Simulation summary

## CsHClF (Ima2)
GGA-PBEsol results
cell volume: 384.3 Å³
number of atoms in the cell: 16